- monoclinic Ni₃Zn₂B (nickel zinc boride) [C2/m, no. 12]: r²SCAN ħω_p (intraband, unscreened) 5.03 eV, minimum unscreened plasma energy over polarizations 4.27 eV, lowest volume plasmon energy Ep 14.62 eV, localised surface plasmon Q factor (−ε1/ε2) for 633 nm light 0.38, solar energy absorption of an opaque layer 39 %, visible light transmittance of a 10 nm film 33 %
- orthorhombic La-Y-Ag compound La₆YAg₅ [Cmmm, no. 65]: r²SCAN ħω_p (intraband, unscreened) 2.32 eV, minimum unscreened plasma energy over polarizations 2.23 eV, lowest volume plasmon energy Ep 10.93 eV, localised surface plasmon Q factor (−ε1/ε2) for 633 nm light 0.55, solar energy absorption of an opaque layer 37 %, visible light transmittance of a 10 nm film 34 %